Computed values

AgClF4 (I4/mcm) by r2SCAN → volume of the conventional unit cell 341.8 Å³, number of atoms in the cell 24
BiSbSSe2 (P2/m) by PET-OMat-S+D3(BJ) (machine-learned potential) → cell volume V (10 atoms) 264.6 Å³
trigonal Sn3Nb2SSe9 (P3m1, No. 156) by rev-vdW-DF2 → unit cell volume (Z = 1) 360.6 Å³
ZrTi2Ni9 (R-3m) by r2SCAN → cell volume V (hexagonal axes) 427.3 Å³, number of formula units Z 3
monoclinic Ti5K2O8N2 (C2/m, No. 12) by r2SCAN+rVV10 → conventional cell volume 411.4 Å³, number of formula units Z 2
NaBaTeF (P4/nmm) by r2SCAN → volume of the conventional unit cell 220.9 Å³, number of atoms in the cell 8
trigonal SnZrSe4 (P-3m1, No. 164) by PBE+D3(BJ) → unit cell volume 149.4 Å³, number of atoms in the cell 6, volume per atom 24.90 Å³
orthorhombic InLi2 (Cmcm, No. 63) by r2SCAN → volume of the unit cell (12 atoms) 223.1 Å³
AlB2-type titanium diboride by HSEsol → unit cell volume 24.80 Å³, number of atoms in the cell 3
cubic stannic sulfide (SnS2) (Pa-3, No. 205) by PET-MAD-S 1.6 (machine-learned potential) → conventional cell volume (12 atoms) 254.6 Å³
orthorhombic NiCeSi2 (Cmcm, No. 63) by PBE → conventional cell volume (16 atoms) 271.8 Å³
La2Co14Zn3 (R3m) by r2SCAN → unit cell volume (hexagonal axes) 777.5 Å³, number of atoms in the cell 57, volume per atom 13.64 Å³
orthorhombic W2Ta14CsSi16N40 (Amm2, No. 38) by r2SCAN → cell volume V (146 atoms) 1907 Å³
rhombohedral bismuth orthoborate (BiBO3) (R3m, No. 160) by r2SCAN+rVV10 → unit cell volume (hexagonal axes) 179.2 Å³, number of atoms in the cell 15
hexagonal silicon monophosphide (SiP) (P-6c2, No. 188) by r2SCAN+rVV10 → unit-cell volume 1193 Å³, number of atoms in the cell 56
NiAu2Sb6 (P-31m) by PBEsol → unit cell volume 217.6 Å³, number of atoms in the cell 9, volume per atom 24.17 Å³